DFT results

AsIO<sub>5</sub> (Cc), gap: HSE06, wavelength: 589, thickness: 500 by r²SCAN with independent particles and HSE06's gap, where absorption reaches 1 per μm -> threshold energy hν for an absorption coefficient of 1 per micron 3.96 eV